The $\mathrm{Li_{Cd}}$ defect in ordered Mg$_{0.2}$Cd$_{0.8}$S (space group I$\bar{4}$) was studied in r2SCAN+rVV10 with HSE06 band edges, where its emission width at 300 K (electron capture at charge 0) equals 0.42 eV.